Calculated properties

Li-Sc-Pt-Sn compound LiScPtSn in No. 216 by DFT-LDA => mean electron effective mass 1.89 m_e
Nb-Zn compound NbZn2 in No. 71, cell parameters taken from NbPd2 by HSE06 hybrid DFT (remark: without LO-TO splitting) => highest zone-center phonon frequency 223 cm-1